We ran r²SCAN on Sr2Pd3Ge5 [Ibam] and found that its energy above the ground-state hull is 2 meV/atom, its cohesive energy E_c is 4.17 eV/atom, its total density of states (TDOS) at E_F is 0.34 per eV per atom, its unrenormalised electronic heat capacity coefficient is 8.1 mJ/(mol K²) and its crystal density is 7.17 g/cm^3.
When Re₂N [P6₃/mmc, hexagonal] is calculated with r²SCAN, the energy above the ground-state hull is 41 meV/atom, the cohesive energy E_c is 6.68 eV/atom, the total density of states (TDOS) at E_F is 0.33 per eV per atom, the unrenormalised electronic heat capacity coefficient is 2.37 mJ/(mol K²), the crystal density is 18.74 g/cm^3 and the spin-orbit-corrected formation energy per atom is -0.005 eV/atom. Measurements on Re2N (phase not stated) find a formation enthalpy of 4.1 kJ/mol (298 K).
We ran r²SCAN on Ti₂Pd₉Bi [P4/mmm, tetragonal] and found that its energy above the ground-state hull is 13 meV/atom, its cohesive energy E_c is 4.55 eV/atom, its total density of states (TDOS) at E_F is 0.42 per eV per atom, its unrenormalised electronic heat capacity coefficient is 11.9 mJ/(mol K²), its crystal density is 11.2 g/cm^3 and its spin-orbit-corrected formation energy per atom is -0.494 eV/atom.
When VNi₂Zn [P4/mmm, tetragonal] is calculated with r²SCAN, the energy above the ground-state hull is 5 meV/atom, the cohesive energy E_c is 4.09 eV/atom, the total density of states (TDOS) at E_F is 0.59 per eV per atom, the unrenormalised electronic heat capacity coefficient is 5.56 mJ/(mol K²) and the crystal density is 8.38 g/cm^3.
When BaZn₂In₂ [P4/nmm, tetragonal] is calculated with r²SCAN, the energy above the ground-state hull is 49 meV/atom, the cohesive energy E_c is 2.35 eV/atom, the total density of states (TDOS) at E_F is 0.41 per eV per atom, the unrenormalised electronic heat capacity coefficient is 4.85 mJ/(mol K²) and the crystal density is 6.48 g/cm^3.
We ran r2SCAN+U+rVV10 on Mn2BrCl4 [Fdd2] and found that its energy above the ground-state hull is 126 meV/atom, its total density of states (TDOS) at E_F is 0.17 per eV per atom, its unrenormalised electronic heat capacity coefficient is 2.87 mJ/(mol K²) and its crystal density is 3.28 g/cm^3.
We ran r²SCAN on Sc₆AsO₁₂ [R-3, rhombohedral] and found that its energy above the ground-state hull is 63 meV/atom, its cohesive energy E_c is 6.47 eV/atom, its total density of states (TDOS) at E_F is 0.40 per eV per atom, its unrenormalised electronic heat capacity coefficient is 18.1 mJ/(mol K²) and its crystal density is 4.31 g/cm^3.
We ran r2SCAN+rVV10 on LaSnS [P4/nmm] and found that its energy above the ground-state hull is 18 meV/atom, its cohesive energy E_c is 5.26 eV/atom, its total density of states (TDOS) at E_F is 0.47 per eV per atom, its unrenormalised electronic heat capacity coefficient is 3.36 mJ/(mol K²), its crystal density is 6.05 g/cm^3 and its spin-orbit-corrected formation energy per atom is -1.667 eV/atom.
We ran r²SCAN on Ta₆VW [Cmmm, orthorhombic] and found that its energy above the ground-state hull is 58 meV/atom, its cohesive energy E_c is 7.56 eV/atom, its total density of states (TDOS) at E_F is 1.00 per eV per atom, its unrenormalised electronic heat capacity coefficient is 18.80 mJ/(mol K²), its crystal density is 15.83 g/cm^3 and its spin-orbit-corrected formation energy per atom is -0.009 eV/atom.
When SrLa₂Sn₂ [P4/mbm, tetragonal] is calculated with r²SCAN, the energy above the ground-state hull is 105 meV/atom, the cohesive energy E_c is 4.01 eV/atom, the total density of states (TDOS) at E_F is 0.37 per eV per atom, the unrenormalised electronic heat capacity coefficient is 4.35 mJ/(mol K²), the crystal density is 5.79 g/cm^3 and the spin-orbit-corrected formation energy per atom is -0.777 eV/atom.
When Mg₃ZrNi₈ [P3m1, trigonal] is calculated with r²SCAN, the energy above the ground-state hull is 18 meV/atom, the cohesive energy E_c is 4.26 eV/atom, the total density of states (TDOS) at E_F is 0.72 per eV per atom, the unrenormalised electronic heat capacity coefficient is 20.3 mJ/(mol K²) and the crystal density is 6.76 g/cm^3.
When Ni₂RhGe [P4/mmm, tetragonal] is calculated with r²SCAN, the energy above the ground-state hull is 65 meV/atom, the cohesive energy E_c is 4.91 eV/atom, the total density of states (TDOS) at E_F is 0.51 per eV per atom, the unrenormalised electronic heat capacity coefficient is 4.80 mJ/(mol K²) and the crystal density is 10.04 g/cm^3.
We ran r²SCAN on Ru₃Ga₂Al [Cmmm, orthorhombic] and found that its energy above the ground-state hull is 0.0 meV/atom, its cohesive energy E_c is 5.15 eV/atom, its total density of states (TDOS) at E_F is 0.84 per eV per atom, its unrenormalised electronic heat capacity coefficient is 11.88 mJ/(mol K²) and its crystal density is 9.70 g/cm^3.
We ran r²SCAN on BaAgGa₆ [P4/mmm, tetragonal] and found that its energy above the ground-state hull is 1 meV/atom, its cohesive energy E_c is 3.06 eV/atom, its total density of states (TDOS) at E_F is 0.28 per eV per atom, its unrenormalised electronic heat capacity coefficient is 5.28 mJ/(mol K²) and its crystal density is 6.54 g/cm^3.
We ran r²SCAN on BaCr₅Se₈ [C2/m, monoclinic] and found that its energy above the ground-state hull is 25 meV/atom, its cohesive energy E_c is 3.87 eV/atom, its total density of states (TDOS) at E_F is 0.32 per eV per atom, its unrenormalised electronic heat capacity coefficient is 10.6 mJ/(mol K²) and its crystal density is 5.63 g/cm^3.
We ran r²SCAN on LaMn₂Si₂ [Imma, orthorhombic] and found that its energy above the ground-state hull is 122 meV/atom, its cohesive energy E_c is 4.45 eV/atom, its total density of states (TDOS) at E_F is 0.37 per eV per atom, its unrenormalised electronic heat capacity coefficient is 4.40 mJ/(mol K²) and its crystal density is 5.39 g/cm^3.